First-principles data

When non-crystalline Al2O3-La2O3-SiO2 (16.5 mol% SiO2 and 15.6 mol% La2O3, balance Al2O3) is calculated with DFT (r2SCAN) (remark: a learned potential made the glass), the low-frequency dielectric constant is 10.452.
When K3Be2Cl8 (R-3m, No. 166) is calculated with r2SCAN+rVV10, the formation energy per atom is -1.84 eV per atom.
When Eu2Ag11Cu (Pmc21, No. 26) is calculated with PBE+U, the formation energy per atom is -0.11 eV per atom.
We ran DFT (r2SCAN) on NaInSi2O6 clinopyroxene and found that its shortest Si–O distance is 1.59 Å, its shortest In–O distance is 2.08 Å and its shortest Na–O distance is 2.36 Å.
When La2Mg4PdAg (Amm2, No. 38) is calculated with DFT (r2SCAN), the unscreened Drude ħω_p is 3.16 eV, the lowest bare plasma energy over all polarisations is 2.55 eV, the lowest volume plasmon energy E_p is 10.66 eV, the plasmonic quality factor −ε_1/ε_2 at 633 nm is 0.53, the percentage of solar radiation absorbed by an opaque slab is 36 % and the visible light transmittance of a 10 nm film is 26 %.
We ran r2SCAN+rVV10 on CH8N4O4S (P-1) and found that its effective hole mass along a direction 11 degrees from the crystallographic b axis is 7.2 m_e, its hole mass 4° off the a-axis is 16 m_e and its effective hole mass along a direction tilted 7° from the normal to the a–b plane is 47 m_e.
When monolayer WSe2 on Rh(100) is calculated with r2SCAN+rVV10, the W_ad (unrelaxed) is 1.32 J m-2, the interfacial separation d_int is 2.35 Å, the work function Φ of the contact is 5.20 eV and the change in vacuum level upon adsorption of the 2D material is -0.802 eV.
When conduction electrons in Al2GeTe4 (I-4, No. 82) is calculated with r2SCAN+SOC (remark: The undoped crystal's own electrons and holes change the coefficient by 10 μV/K or more up to 10¹⁸ per cm³ at 600 K and up to 10¹⁹ at 900 K, and the second set's often at heavier doping and lower temperature too. Those values hang on the gap, and on giving electrons and holes the same relaxation time. r2SCAN usually makes a gap too narrow. HSE06 gives these bands a gap of 0.88 eV), the peak relaxation-time-normalized power factor at room temperature with S at least 100 μV K⁻¹ in absolute value is 6.0 ×10¹⁰ W/(m K² s) and the peak relaxation-time-normalized power factor at 600 K with S at least 100 μV K⁻¹ in absolute value is 20 ×10¹⁰ W/(m K² s).
We ran DFT (r2SCAN) on Cu2AgAuGa4O8 (C2/m, No. 12) and found that its formation energy per atom is -1.44 eV per atom.
When Ba2PdCu (P21/m, No. 11) is calculated with DFT (r2SCAN), the shortest Pd–Cu distance is 2.66 Å and the shortest Ba–Cu distance is 3.24 Å.
When Mg6MnO8 (Fm-3m) is calculated with r2SCAN+U, the Pugh's ductility index (B/G) is 1.33, the longitudinal sound velocity is 9.04 km s⁻¹, the S-wave velocity V_S is 5.54 km s⁻¹, the average speed of sound is 6.12 km s⁻¹, the Debye temperature θ_D is 852 K and the minimal lattice thermal conductivity (k_min) is 2.5 W m-1 K-1.
We ran DFT (r2SCAN) on Ca2IrPd3As4 (P-4m2, No. 115) and found that its unscreened Drude ħω_p is 3.82 eV, its lowest bare plasma energy over all polarisations is 3.04 eV, its lowest volume plasmon energy E_p is 15.46 eV, its plasmonic quality factor −ε_1/ε_2 at 633 nm is 0.64, its percentage of solar radiation absorbed by an opaque slab is 41 % and its visible light transmittance of a 10 nm film is 45 %.
When NbPtZn (Immm, No. 71) is calculated with DFT (r2SCAN) (remark: metallic, and in good metals electrons carry most of the heat), the Pugh's ductility index (B/G) is 2.50, the longitudinal sound velocity is 4.92 km s⁻¹, the S-wave velocity V_S is 2.51 km s⁻¹, the average speed of sound is 2.82 km s⁻¹, the Debye temperature θ_D is 338 K and the minimal lattice thermal conductivity (k_min) is 0.90 W m-1 K-1.
We ran r2SCAN+U on GaCrSnO6 (P42nm, No. 102) and found that its magnitude of m_s(Cr) with SOC is 1.15 Bohr magnetons and its net spin magnetic moment including spin–orbit interaction is 1.00 μB per formula unit.
We ran r2SCAN+U on FeHfSbO6 (P42nm, No. 102) (600 K) and found that its lattice thermal conductivity (κ_l) along [100] is 5.6 W m-1 K-1, its κ_L along b is 5.6 W m-1 K-1 and its c-axis lattice thermal conductivity is 5.6 W m-1 K-1.
When NiRhBi2 (P-3m1, No. 164) is calculated with DFT (r2SCAN), the formation energy per atom is -0.08 eV per atom.